DFT results

| Compound | Space group | Method | Result |
|---|---|---|---|
| Y₆Ir₅Au | Cmmm, no. 65 | r²SCAN | yttrium 4d density of states at the Fermi energy per eV per yttrium atom 0.30; iridium 5d density of states at the Fermi energy per eV per iridium atom 0.43; gold 5d density of states at the Fermi energy per eV per gold atom 0.094 |
| Ag8Al3 | C2/m | r²SCAN | silver 4d density of states at the Fermi energy per eV per silver atom 0.050; aluminum 3p density of states at the Fermi energy per eV per aluminum atom 0.48 |
| Ba₃Cu₂Zn₂As₄ | P3̄m1, no. 164 | r²SCAN+rVV10 | barium 5d density of states at the Fermi energy per eV per barium atom 0.044; copper 3d density of states at the Fermi energy per eV per copper atom 0.014; zinc 3d density of states at the Fermi energy per eV per zinc atom 0.00; arsenic 4s density of states at the Fermi energy per eV per arsenic atom 0.001; arsenic 4p density of states at the Fermi energy per eV per arsenic atom 0.020 |
| TiZn₁₅ | P6̄m2, no. 187 | r²SCAN | titanium 3d density of states at the Fermi energy per eV per titanium atom 1.59; zinc 3d density of states at the Fermi energy per eV per zinc atom 0.009 |
| NbFeSn | F4̄3m, no. 216 | r²SCAN | niobium 4d density of states at the Fermi energy per eV per niobium atom 0.25; iron 3d density of states at the Fermi energy per eV per iron atom 0.66; tin 5s density of states at the Fermi energy per eV per tin atom 0.006; tin 5p density of states at the Fermi energy per eV per tin atom 0.056 |
| Ti4Ta2Al3C3 | C2/c | r²SCAN | titanium 3d density of states at the Fermi energy per eV per titanium atom 0.61; tantalum 5d density of states at the Fermi energy per eV per tantalum atom 0.50; aluminum 3p density of states at the Fermi energy per eV per aluminum atom 0.11; carbon 2p density of states at the Fermi energy per eV per carbon atom 0.030 |
| Sc₄Ni₇Ge₆ | Im3̄m, no. 229 | r²SCAN | scandium 3d density of states at the Fermi energy per eV per scandium atom 0.78; nickel 3d density of states at the Fermi energy per eV per nickel atom 0.77; germanium 4s density of states at the Fermi energy per eV per germanium atom 0.053; germanium 4p density of states at the Fermi energy per eV per germanium atom 0.37 |
| CuSi3P4 | Fmm2 | r²SCAN | copper 3d density of states at the Fermi energy per eV per copper atom 0.036; silicon 3p density of states at the Fermi energy per eV per silicon atom 0.19; phosphorus 3p density of states at the Fermi energy per eV per phosphorus atom 0.078 |
| BaFeRuAs₂ | I4̄m2, no. 119 | r²SCAN | barium 5d density of states at the Fermi energy per eV per barium atom 0.099; iron 3d density of states at the Fermi energy per eV per iron atom 0.29; ruthenium 4d density of states at the Fermi energy per eV per ruthenium atom 0.44; arsenic 4s density of states at the Fermi energy per eV per arsenic atom 0.007; arsenic 4p density of states at the Fermi energy per eV per arsenic atom 0.085 |
| Ta₆MoPt | I4/mmm, no. 139 | r²SCAN | tantalum 5d density of states at the Fermi energy per eV per tantalum atom 0.48; molybdenum 4d density of states at the Fermi energy per eV per molybdenum atom 0.42; platinum 5d density of states at the Fermi energy per eV per platinum atom 0.49 |
| CaAu3Ga2 | C2/m | r²SCAN | calcium 3d density of states at the Fermi energy per eV per calcium atom 0.27; gold 5d density of states at the Fermi energy per eV per gold atom 0.085; gallium 4s density of states at the Fermi energy per eV per gallium atom 0.062; gallium 4p density of states at the Fermi energy per eV per gallium atom 0.47 |
| Th₂Zn | I4/mcm, no. 140 | r²SCAN | thorium 6d density of states at the Fermi energy per eV per thorium atom 0.83; thorium 5f density of states at the Fermi energy per eV per thorium atom 0.27; zinc 3d density of states at the Fermi energy per eV per zinc atom 0.014 |
| Sc11Pt4Au9 | Cmmm | r²SCAN | scandium 3d density of states at the Fermi energy per eV per scandium atom 0.82; platinum 5d density of states at the Fermi energy per eV per platinum atom 0.12; gold 5d density of states at the Fermi energy per eV per gold atom 0.089 |
| Y₃PtAu₂In₃ | P6̄2m, no. 189 | r²SCAN | yttrium 4d density of states at the Fermi energy per eV per yttrium atom 0.60; platinum 5d density of states at the Fermi energy per eV per platinum atom 0.14; gold 5d density of states at the Fermi energy per eV per gold atom 0.057; indium 5s density of states at the Fermi energy per eV per indium atom 0.023; indium 5p density of states at the Fermi energy per eV per indium atom 0.37 |
| SrPd₃Si | P4/nmm, no. 129 | r²SCAN | strontium 4d density of states at the Fermi energy per eV per strontium atom 0.18; palladium 4d density of states at the Fermi energy per eV per palladium atom 0.19; silicon 3p density of states at the Fermi energy per eV per silicon atom 0.53 |
| TiTaPt₆ | P4/mmm, no. 123 | r²SCAN | titanium 3d density of states at the Fermi energy per eV per titanium atom 2.38; tantalum 5d density of states at the Fermi energy per eV per tantalum atom 1.38; platinum 5d density of states at the Fermi energy per eV per platinum atom 0.28 |